First-principles data

[DFT-r2SCAN] Nb2V3Pt (P63/mmc): hull distance = 10 meV atom⁻¹, atomisation energy per atom = 5.78 eV/atom, Fermi-level density of states = 0.95 per eV per atom, band-structure Sommerfeld coefficient γ_band = 13.38 mJ/(mol K²), theoretical density = 9.66 g cm⁻³, SOC-corrected formation energy = -0.360 eV/atom
[DFT-r2SCAN] AgCe2NP2 (C2/m): hull distance = 116 meV atom⁻¹, atomisation energy per atom = 4.96 eV/atom, Fermi-level density of states = 0.95 per eV per atom, band-structure Sommerfeld coefficient γ_band = 13.44 mJ/(mol K²), theoretical density = 6.42 g cm⁻³
[DFT-r2SCAN] GeNi14W (P4/mmm): hull distance = 51 meV atom⁻¹, atomisation energy per atom = 4.84 eV/atom, Fermi-level density of states = 1.13 per eV per atom, band-structure Sommerfeld coefficient γ_band = 42.6 mJ/(mol K²), theoretical density = 10.22 g cm⁻³, SOC-corrected formation energy = -0.028 eV/atom
[DFT-r2SCAN] B2Ru5SiW2 (P4/mbm): hull distance = 0.0 meV atom⁻¹, atomisation energy per atom = 6.85 eV/atom, Fermi-level density of states = 0.37 per eV per atom, band-structure Sommerfeld coefficient γ_band = 8.7 mJ/(mol K²), theoretical density = 12.64 g cm⁻³, SOC-corrected formation energy = -0.391 eV/atom
[DFT-r2SCAN] Ba3PtIn3 (C2/m): hull distance = 56 meV atom⁻¹, atomisation energy per atom = 3.36 eV/atom, Fermi-level density of states = 0.75 per eV per atom, band-structure Sommerfeld coefficient γ_band = 12.39 mJ/(mol K²), theoretical density = 6.44 g cm⁻³, SOC-corrected formation energy = -0.640 eV/atom
[DFT-r2SCAN] La2Sn (Pnma): hull distance = 1 meV atom⁻¹, atomisation energy per atom = 4.45 eV/atom, Fermi-level density of states = 0.74 per eV per atom, band-structure Sommerfeld coefficient γ_band = 5.25 mJ/(mol K²), theoretical density = 6.73 g cm⁻³, SOC-corrected formation energy = -0.740 eV/atom
[DFT-r2SCAN] AlNi4 (I4/m): hull distance = 49 meV atom⁻¹, atomisation energy per atom = 4.73 eV/atom, Fermi-level density of states = 0.87 per eV per atom, band-structure Sommerfeld coefficient γ_band = 10.25 mJ/(mol K²), theoretical density = 7.96 g cm⁻³
[DFT-r2SCAN] AlCNbTi (P-6m2): hull distance = 0.0 meV atom⁻¹, atomisation energy per atom = 6.30 eV/atom, Fermi-level density of states = 0.32 per eV per atom, band-structure Sommerfeld coefficient γ_band = 3.04 mJ/(mol K²), theoretical density = 5.27 g cm⁻³
[DFT-r2SCAN] AlBiY4 (F-43m): hull distance = 83 meV atom⁻¹, atomisation energy per atom = 4.21 eV/atom, Fermi-level density of states = 0.65 per eV per atom, band-structure Sommerfeld coefficient γ_band = 9.12 mJ/(mol K²), theoretical density = 5.60 g cm⁻³, SOC-corrected formation energy = -0.475 eV/atom
[DFT-r2SCAN] Sc3HfAu4 (R-3m): hull distance = 46 meV atom⁻¹, atomisation energy per atom = 4.76 eV/atom, Fermi-level density of states = 0.73 per eV per atom, band-structure Sommerfeld coefficient γ_band = 13.68 mJ/(mol K²), theoretical density = 11.76 g cm⁻³, SOC-corrected formation energy = -0.779 eV/atom
[DFT-r2SCAN] Sc2O2Te (P63/mmc): hull distance = 102 meV atom⁻¹, atomisation energy per atom = 6.15 eV/atom, Fermi-level density of states = 0.017 per eV per atom, band-structure Sommerfeld coefficient γ_band = 0.20 mJ/(mol K²), theoretical density = 5.22 g cm⁻³, SOC-corrected formation energy = -2.947 eV/atom
[r2SCAN+rVV10] AlTe3Y4 (Cmmm): hull distance = 39 meV atom⁻¹, atomisation energy per atom = 4.87 eV/atom, Fermi-level density of states = 0.43 per eV per atom, band-structure Sommerfeld coefficient γ_band = 8.08 mJ/(mol K²), theoretical density = 5.51 g cm⁻³, SOC-corrected formation energy = -1.284 eV/atom
[DFT-r2SCAN] AgLa6Ni (I4/mmm): hull distance = 60 meV atom⁻¹, atomisation energy per atom = 3.98 eV/atom, Fermi-level density of states = 1.13 per eV per atom, band-structure Sommerfeld coefficient γ_band = 21.36 mJ/(mol K²), theoretical density = 6.56 g cm⁻³
[r2SCAN+rVV10] Te5Y (Cmcm): hull distance = 102 meV atom⁻¹, atomisation energy per atom = 3.43 eV/atom, Fermi-level density of states = 0.28 per eV per atom, band-structure Sommerfeld coefficient γ_band = 3.90 mJ/(mol K²), theoretical density = 5.60 g cm⁻³, SOC-corrected formation energy = -0.619 eV/atom
[DFT-r2SCAN] OsSiZr (Pnma): hull distance = 5 meV atom⁻¹, atomisation energy per atom = 7.07 eV/atom, Fermi-level density of states = 0.13 per eV per atom, band-structure Sommerfeld coefficient γ_band = 0.96 mJ/(mol K²), theoretical density = 10.58 g cm⁻³, SOC-corrected formation energy = -0.902 eV/atom
[DFT-r2SCAN] Ca7Ge13Ni4 (P4/m): hull distance = 54 meV atom⁻¹, atomisation energy per atom = 4.01 eV/atom, Fermi-level density of states = 0.42 per eV per atom, band-structure Sommerfeld coefficient γ_band = 23.5 mJ/(mol K²), theoretical density = 5.30 g cm⁻³